{"formula": "Ba-Cd compound BaCd", "sg": "Pm-3m", "xc": "DFT-r2SCAN", "cell volume V (Z = 1) [Å³]": 75.68}
{"formula": "NbWNi2Rh2", "sg": "Imm2", "xc": "SevenNet-l3i5 (machine-learned potential)", "cell volume [Å³]": 168.7, "number of atoms in the cell": 12}
{"formula": "CuPt-ordered In0.5Ga0.5Sb", "xc": "DFT-PBE", "cell volume (hexagonal axes) [Å³]": 399.9, "number of atoms in the cell": 12}
{"formula": "strontium bismuth selenide (Sr3Bi2Se6)", "sg": "R-3m", "xc": "rVV10", "conventional cell volume (hexagonal axes, 33 atoms) [Å³]": 1011, "volume per atom [Å³]": 30.63}
{"formula": "Pd-Ni-Au-Sn compound PdNiAuSn", "sg": "I-4m2", "xc": "SevenNet-0 (machine-learned potential)", "unit cell volume [Å³]": 130.3, "number of formula units Z": 2}
{"formula": "WRuIrRh", "sg": "Pmmm", "xc": "DFT (LDA)", "conventional cell volume (4 atoms) [Å³]": 55.13}
{"formula": "tantalum tungsten nitride (Ta5WN3)", "sg": "Cm", "xc": "DFT-PBE", "unit cell volume [Å³]": 239.3, "number of atoms in the cell": 18, "volume per atom [Å³]": 13.29}
{"formula": "InGa2P3", "sg": "P63mc", "xc": "PET-OMat-S+D3(BJ) (machine-learned potential)", "unit cell volume (Z = 2) [Å³]": 263.4, "volume per atom [Å³]": 21.95}
{"formula": "Cd5HgSe4Te2", "sg": "P3m1", "xc": "DFT-PBEsol", "unit cell volume [Å³]": 362.3, "number of formula units Z": 1}
{"formula": "Sr-In-Sn compound Sr2InSn", "sg": "P2_1/m", "xc": "DFT-PBEsol", "unit cell volume [Å³]": 274.5, "number of formula units Z": 2}
{"formula": "magnesium beryllium phosphide (MgBe5P4)", "sg": "P2_1/c", "xc": "DFT-r2SCAN", "volume of the conventional unit cell [Å³]": 551.2, "number of formula units Z": 4}
{"formula": "GdAgTe2", "sg": "P-421m", "xc": "r²SCAN+rVV10", "volume of the unit cell [Å³]": 238.5, "number of atoms in the cell": 8}